* hafnium silicate [No. 141], F replacing O: DFT-HSE06 transition level ε(+1/-1) measured from the VBM 5.43 eV, transition level ε(+1/-1) measured down from the CBM 1.81 eV
* wurtzite silicon carbide, Ir replacing Si, 2.78% Ir: LMBJ (remark: doubtful) total magnetic moment per cell 1 μB, maximum spin magnetic moment on a single atom 0.418 μB